DFT results

With r2SCAN, we obtain for ScCo2Ga (Fm-3m) a unit cell volume of 212.5 Å³ and a number of atoms in the cell of 16.
With PBEsol, we obtain for BeMg2SSe2 (Imm2) a volume of the conventional unit cell of 259.4 Å³ and a number of formula units Z of 2.